compound, symmetry, case, functional, remark, result
TlInGa2Se4, "I422, tetragonal", -, r²SCAN, -, formation energy -0.63 eV per atom
C28H22N4O2, "P-1, triclinic", -, r2SCAN+rVV10, -, distance to the next valence band 0.52 eV
Y2SiO5, "P2_1/c, monoclinic", "Mg-on-Y substitution (Mg_Y), Wyck. 4e, frac. coords 0.03 0.13 0.23, defect's lowest-energy growth limit", r2SCAN with HSE06 band edges, further charges may be stable, formation energy with Fermi level in mid gap 0.07 eV
Ca6Ni5O15, "C2, monoclinic", -, r2SCAN+U, -, mean Bader charge (Ca) 1.61 e; mean Bader charge (Ni) 1.44 e; mean Bader charge (O) -1.13 e
C2H3AuClN, P21/m, -, rev-vdW-DF2, -, calculated band gap 3.34 eV
HfTa2Ir9, "P4/mmm, tetragonal", -, r²SCAN, -, field gradient's asymmetry (Hf) 0.00; field gradient Vzz (Ta) -0.85 ×10²¹ V/m²; field gradient's asymmetry (Ta) 0.00
InSiTe3, "P-31m, trigonal", "neutral In vacancy (V_In), μ_In at the In-rich limit", r2SCAN+rVV10, -, unrelaxed formation energy 3.43 eV
NiCu2Zn5, "I4/mmm, tetragonal", -, r²SCAN, -, permittivity at 633 nm (ε1) -3.1; permittivity at 633 nm (ε2) 14
Cs2Th(SH)2S2, "P-1, triclinic", -, r2SCAN+rVV10, -, hole mass (along b) 0.66 m_e; hole mass (along a) 0.85 m_e
PdGa2Al, "Cmcm, orthorhombic", -, r²SCAN, -, calculated band gap 0.00 eV
3C-SiC, -, Ge-on-C substitution (Ge_C), r2SCAN with HSE06 band edges, further charges may be stable, unpaired electrons (charge +1) 1; unpaired electrons (charge 0) 0.00
Sc8Si, "I4/mmm, tetragonal", at the lattice parameters of Hf8Si, MACE-MPA-0 (machine-learned potential), -, elastic constant C44 53.91 GPa; Poisson's ratio (Hill average) 0.300; longitudinal speed of sound in a polycrystal 5.958 km/s; transverse speed of sound in a polycrystal 3.187 km/s; elastic Debye temperature 384.8 K